First-principles data

With DFT-r2SCAN, we obtain for hexagonal Sc<sub>2</sub>IrGa<sub>3</sub> (No. 194) a reflectance (λ = 450 nm) of 46 %, a reflectance (λ = 550 nm) of 53 %, a reflectance (λ = 633 nm) of 50 % and a reflectance (λ = 650 nm) of 51 %.

With DFT-r2SCAN, we obtain for orthorhombic Ba<sub>3</sub>Zn<sub>9</sub>Ga<sub>2</sub> (No. 71) a reflectance (λ = 450 nm) of 50 %, a reflectance (λ = 550 nm) of 57 %, a reflectance (λ = 633 nm) of 59 % and a reflectance (λ = 650 nm) of 60 %.

With r2SCAN+U, we obtain for trigonal SrNbV<sub>2</sub>O<sub>8</sub> (No. 164) a reflectance (λ = 450 nm) of 13 %, a reflectance (λ = 550 nm) of 11 %, a reflectance (λ = 633 nm) of 9 % and a reflectance (λ = 650 nm) of 8 %.

With DFT-r2SCAN, we obtain for hexagonal PbTaSe<sub>2</sub> (No. 187) a reflectance (λ = 450 nm) of 39 %, a reflectance (λ = 550 nm) of 36 %, a reflectance (λ = 633 nm) of 41 % and a reflectance (λ = 650 nm) of 42 %.

Calculations on LaCu6In6 (Immm) with DFT-r2SCAN yield a reflectance (λ = 450 nm) of 58 %, a reflectance (λ = 550 nm) of 68 %, a reflectance (λ = 633 nm) of 67 % and a reflectance (λ = 650 nm) of 66 %.

With DFT-r2SCAN, we obtain for cubic Nb<sub>6</sub>VGa (No. 200) a reflectance (λ = 450 nm) of 59 %, a reflectance (λ = 550 nm) of 64 %, a reflectance (λ = 633 nm) of 63 % and a reflectance (λ = 650 nm) of 64 %.

With DFT-r2SCAN, we obtain for hexagonal Zr<sub>3</sub>PtCu<sub>2</sub>Al<sub>3</sub> (No. 189) a reflectance (λ = 450 nm) of 52 %, a reflectance (λ = 550 nm) of 53 %, a reflectance (λ = 633 nm) of 54 % and a reflectance (λ = 650 nm) of 54 %.

With DFT-r2SCAN, we obtain for orthorhombic ZrTi<sub>2</sub>NiIr<sub>2</sub>Al<sub>3</sub> (No. 38) a reflectance (λ = 450 nm) of 52 %, a reflectance (λ = 550 nm) of 53 %, a reflectance (λ = 633 nm) of 56 % and a reflectance (λ = 650 nm) of 57 %.

Calculations on rhombohedral Ag<sub>2</sub>Zn<sub>4</sub>Al (No. 166) with DFT-r2SCAN yield a reflectance (λ = 450 nm) of 82 %, a reflectance (λ = 550 nm) of 84 %, a reflectance (λ = 633 nm) of 86 % and a reflectance (λ = 650 nm) of 87 %.

Calculations on trigonal CoPd<sub>3</sub>Al<sub>6</sub> (No. 156) with DFT-r2SCAN yield a reflectance (λ = 450 nm) of 43 %, a reflectance (λ = 550 nm) of 46 %, a reflectance (λ = 633 nm) of 47 % and a reflectance (λ = 650 nm) of 47 %.

Calculations on monoclinic Sc<sub>3</sub>GeTe<sub>2</sub> (No. 15) with DFT-r2SCAN yield a reflectance (λ = 450 nm) of 38 %, a reflectance (λ = 550 nm) of 39 %, a reflectance (λ = 633 nm) of 38 % and a reflectance (λ = 650 nm) of 39 %.

Calculations on monoclinic BiSb (No. 10) with r2SCAN+rVV10 yield a reflectance (λ = 450 nm) of 77 %, a reflectance (λ = 550 nm) of 74 %, a reflectance (λ = 633 nm) of 69 % and a reflectance (λ = 650 nm) of 69 %.

Calculations on tetragonal TbCoSi<sub>3</sub> (No. 107) with DFT-r2SCAN yield a reflectance (λ = 450 nm) of 55 %, a reflectance (λ = 550 nm) of 55 %, a reflectance (λ = 633 nm) of 58 % and a reflectance (λ = 650 nm) of 58 %.

Calculations on tetragonal HfPt<sub>6</sub>Al (No. 123) with DFT-r2SCAN yield a reflectance (λ = 450 nm) of 59 %, a reflectance (λ = 550 nm) of 55 %, a reflectance (λ = 633 nm) of 61 % and a reflectance (λ = 650 nm) of 62 %.

Calculations on YMgZn4 (P6/mmm) with DFT-r2SCAN yield a reflectance (λ = 450 nm) of 56 %, a reflectance (λ = 550 nm) of 48 %, a reflectance (λ = 633 nm) of 51 % and a reflectance (λ = 650 nm) of 55 %.

Calculations on tetragonal Ca<sub>6</sub>MgAg (No. 139) with DFT-r2SCAN yield a reflectance (λ = 450 nm) of 54 %, a reflectance (λ = 550 nm) of 67 %, a reflectance (λ = 633 nm) of 76 % and a reflectance (λ = 650 nm) of 78 %.

Calculations on hexagonal BaMo<sub>3</sub>As<sub>3</sub> (No. 176) with DFT-r2SCAN yield a reflectance (λ = 450 nm) of 48 %, a reflectance (λ = 550 nm) of 47 %, a reflectance (λ = 633 nm) of 43 % and a reflectance (λ = 650 nm) of 41 %.

Calculations on TaV3Ga2C2 (P3m1) with DFT-r2SCAN yield a reflectance (λ = 450 nm) of 51 %, a reflectance (λ = 550 nm) of 48 %, a reflectance (λ = 633 nm) of 49 % and a reflectance (λ = 650 nm) of 49 %.

Calculations on monoclinic Sc<sub>6</sub>Si<sub>2</sub>Te<sub>3</sub>Se (No. 12) with DFT-r2SCAN yield a reflectance (λ = 450 nm) of 36 %, a reflectance (λ = 550 nm) of 36 %, a reflectance (λ = 633 nm) of 41 % and a reflectance (λ = 650 nm) of 42 %.

With r2SCAN+rVV10, we obtain for cubic antiperovskite Ba<sub>3</sub>SnN a reflectance (λ = 450 nm) of 32 %, a reflectance (λ = 550 nm) of 30 %, a reflectance (λ = 633 nm) of 29 % and a reflectance (λ = 650 nm) of 29 %.

With DFT-r2SCAN, we obtain for trigonal La<sub>2</sub>AgAuSn<sub>2</sub> (No. 156) a reflectance (λ = 450 nm) of 53 %, a reflectance (λ = 550 nm) of 51 %, a reflectance (λ = 633 nm) of 60 % and a reflectance (λ = 650 nm) of 61 %.

With DFT-r2SCAN, we obtain for hexagonal Sr<sub>2</sub>Mg<sub>6</sub>Au<sub>3</sub> (No. 189) a reflectance (λ = 450 nm) of 78 %, a reflectance (λ = 550 nm) of 80 %, a reflectance (λ = 633 nm) of 82 % and a reflectance (λ = 650 nm) of 82 %.

Calculations on SrIn6Sn4 (P-6m2) with DFT-r2SCAN yield a reflectance (λ = 450 nm) of 75 %, a reflectance (λ = 550 nm) of 73 %, a reflectance (λ = 633 nm) of 74 % and a reflectance (λ = 650 nm) of 74 %.

With r2SCAN+rVV10, we obtain for trigonal Rb<sub>3</sub>Ag<sub>2</sub>PdBr<sub>9</sub> (No. 164) a reflectance (λ = 450 nm) of 9 %, a reflectance (λ = 550 nm) of 26 %, a reflectance (λ = 633 nm) of 37 % and a reflectance (λ = 650 nm) of 37 %.